Calculated properties

Calculations on Sr3Sc2O7 (I4/mmm, tetragonal) with LDA yield a unit cell volume of 329.1 Å³, a number of atoms in the cell of 24 and a volume per atom of 13.71 Å³.
With r2SCAN, we obtain for C14 YMg2 (P63/mmc) a unit cell volume of 311.8 Å³ and a number of atoms in the cell of 12.